Simulation summary

r²SCAN run on Rb2Zn3O4 [C2/c] finished: unit cell volume = 555.8 Å³, number of atoms in the cell = 36
GFN1-xTB (tight binding) run on CoNiSi4 [Fd-3m] finished: unit cell volume = 1361 Å³, number of atoms in the cell = 96, volume per atom = 14.18 Å³
r²SCAN run on YAB (YAl3B4O12) finished: unit cell volume (hexagonal axes) = 539.4 Å³, number of formula units Z = 3, volume per atom = 8.990 Å³
WC run on NbBiPb2O6 [C2/m] finished: cell volume (20 atoms) = 301.3 Å³